Computed values

At the r2SCAN+rVV10 level, cubic ZrO2 shows an E_compound − E_competing phases of 46 meV atom⁻¹. According to r²SCAN, orthorhombic ThMnC2 (Amm2) has an E_compound − E_competing phases of 18 meV atom⁻¹ and a DOS at EF of 0.12 per eV per atom. According to r2SCAN+D4, triclinic (C4H8S2)(Br2) (P-1) has an E_compound − E_competing phases of 70 meV atom⁻¹. At the r²SCAN level, MgRh2Ge (Fm-3m) shows an E_compound − E_competing phases of -5 meV atom⁻¹ and a DOS at EF of 0.27 per eV per atom. According to r²SCAN, tetragonal Ag2Hg9Sb4I8 (P-4) has an E_compound − E_competing phases of 33 meV atom⁻¹. At the r2SCAN+rVV10 level, V2O5 (C2/m) shows an E_compound − E_competing phases of 49 meV atom⁻¹. According to r²SCAN, tetragonal YZrCN (P4/mmm) has an E_compound − E_competing phases of 105 meV atom⁻¹ and a DOS at EF of 0.07 per eV per atom. At the r2SCAN+rVV10 level, tetragonal K2PdI6 (I4/mmm) shows an E_compound − E_competing phases of 27 meV atom⁻¹. At the r²SCAN level, rhombohedral KSbTe2 (R-3m) shows an E_compound − E_competing phases of -5 meV atom⁻¹. According to r²SCAN, tetragonal CuNiO2 (I41/amd) has an E_compound − E_competing phases of 29 meV atom⁻¹. At the r²SCAN level, tetragonal CrVMoO6 (P42nm) shows an E_compound − E_competing phases of 26 meV atom⁻¹ and a DOS at EF of 0.31 per eV per atom. At the r²SCAN level, tetragonal KMn3CuP3 (P4/nmm) shows an E_compound − E_competing phases of 4 meV atom⁻¹. According to r2SCAN+rVV10, orthorhombic Cs5S2Cl (Pna21) has an E_compound − E_competing phases of 34 meV atom⁻¹. At the r²SCAN level, orthorhombic LiNdO2 (Pmmn) shows an E_compound − E_competing phases of 31 meV atom⁻¹. At the r²SCAN level, rhombohedral NiF3 (R-3) shows an E_compound − E_competing phases of -109 meV atom⁻¹. According to r²SCAN, Ba6AgInN2 (P-6m2) has an E_compound − E_competing phases of 16 meV atom⁻¹ and a DOS at EF of 0.66 per eV per atom. According to r2SCANh, monoclinic Ca8Mg8Ti3Si5O32 (Pm) has an E_compound − E_competing phases of 36 meV atom⁻¹. According to r²SCAN, tetragonal K2CoH5 (P4/mmm) has an E_compound − E_competing phases of 52 meV atom⁻¹. According to r²SCAN, orthorhombic LaBN (Cmcm) has an E_compound − E_competing phases of 65 meV atom⁻¹ and a DOS at EF of 0.27 per eV per atom. At the r²SCAN level, hexagonal Ni3Pd3Ge2As (P-62m) shows an E_compound − E_competing phases of 19 meV atom⁻¹. According to r²SCAN, orthorhombic K2LiScSb2 (Ibam) has an E_compound − E_competing phases of -53 meV atom⁻¹. At the r²SCAN level, orthorhombic Rb2TaNbO6 (Ima2) shows an E_compound − E_competing phases of 24 meV atom⁻¹. At the r2SCAN+rVV10 level, rhombohedral CrWF6 (R-3) shows an E_compound − E_competing phases of 150 meV atom⁻¹. According to GGA-PBE, Rb2Ni3S4 (P63/mmc) has an E_compound − E_competing phases of -119 meV atom⁻¹. At the r2SCAN+rVV10 level, K2La3Te4 (P-3m1) shows an E_compound − E_competing phases of 49 meV atom⁻¹ and a DOS at EF of 0.52 per eV per atom. At the GGA-PBE level, tetragonal KCuCl2 (I-42d) shows an E_compound − E_competing phases of 46 meV atom⁻¹. According to r²SCAN, tetragonal Ti4Mo3Zn (P4/mmm) has an E_compound − E_competing phases of 66 meV atom⁻¹ and a DOS at EF of 1.33 per eV per atom. At the r²SCAN level, LiV2ReO9 (P4/n) shows an E_compound − E_competing phases of 39 meV atom⁻¹. At the r2SCAN+D4 level, LiRh2Bi6 (R-3) shows an E_compound − E_competing phases of 49 meV atom⁻¹ and a DOS at EF of 0.34 per eV per atom. According to r²SCAN, orthorhombic KGa2 (Imma) has an E_compound − E_competing phases of 99 meV atom⁻¹. According to r2SCAN+rVV10, monoclinic MgSc2S4 (P2/m) has an E_compound − E_competing phases of 36 meV atom⁻¹. At the r²SCAN level, rhombohedral TiWMoC3 (R3m) shows an E_compound − E_competing phases of 17 meV atom⁻¹ and a DOS at EF of 0.10 per eV per atom.